DFT results

Ag2MnTeO6 (space group R-3)
functional: DFT (PBE)
net magnetic moment: 3.0 μB per formula unit

YMoO3 (space group Pnma)
functional: DFT (PBEsol)
remark: not the ground state
net magnetic moment: 0.74 μB per formula unit

Mg2Ru3O8 (space group C2/m)
functional: r2SCAN meta-GGA
remark: the magnetic order is undecided
net magnetic moment: 6.00 μB per formula unit

NaAgIn4Bi (space group P4/mmm)
functional: r2SCAN+rVV10
net magnetic moment: 0.00 μB per formula unit